Calculated properties

We ran BEEF-vdW on Rb3KCu2As2 (Pm, no. 6) and found that its conventional cell volume is 260.8 Å³ and its number of formula units Z is 1.

When GdNi3B2 (P6/mmm, no. 191) is calculated with r2SCAN meta-GGA, the unit cell volume (6 atoms) is 66.84 Å³.

When PtAlSi (F-43m, no. 216) is calculated with GGA-PBEsol, the cell volume is 194.4 Å³, the number of formula units Z is 4 and the volume per atom is 16.20 Å³.

When BaIrPtSe6 (P312) is calculated with r2SCAN meta-GGA, the volume of the conventional unit cell (9 atoms) is 259.8 Å³.

When C4Cl4S3 (P-1, no. 2) is calculated with r2SCAN+D3(BJ), the volume of the conventional unit cell (Z = 2) is 456.1 Å³.

We ran TPSS on LiHfPdGa (F-43m, no. 216) and found that its conventional cell volume is 244.7 Å³ and its number of atoms in the cell is 16.

When ScB3N4 (P-6m2, no. 187) is calculated with PBE+D3(BJ), the unit-cell volume (Z = 1) is 87.39 Å³.

We ran r2SCAN meta-GGA on Cs2Na2B10O17 (C2/c, no. 15) and found that its volume of the unit cell (124 atoms) is 1525 Å³ and its volume per atom is 12.30 Å³.

When TaWTi2N4 (P3m1, no. 156) is calculated with CHGNet 0.3.0 (machine-learned potential), the unit cell volume (16 atoms) is 163.6 Å³.

When α-tin is calculated with DFT-LDA, the unit cell volume is 271.5 Å³ and the number of atoms in the cell is 8.

We ran r2SCAN meta-GGA on Nb3P (I-4, no. 82) and found that its cell volume is 527.4 Å³ and its number of atoms in the cell is 32.

When BaCdSn2Te4 (P2/m, no. 10) is calculated with r2SCAN+SOC, the unit cell volume (Z = 1) is 275.7 Å³ and the volume per atom is 34.47 Å³.

When RaGa2H6 (R3m, no. 160) is calculated with rVV10, the cell volume (hexagonal axes, Z = 3) is 453.3 Å³.

We ran r2SCAN meta-GGA on KBa2SbO (P4/mmm, no. 123) and found that its volume of the unit cell is 154.0 Å³ and its number of atoms in the cell is 5.

When GaSeBr (P2_1/c, no. 14) is calculated with r2SCAN+rVV10, the conventional cell volume (12 atoms) is 331.3 Å³.

We ran r2SCAN meta-GGA on Y5Ag4Al (P4/mmm, no. 123) and found that its conventional cell volume is 237.7 Å³ and its number of formula units Z is 1.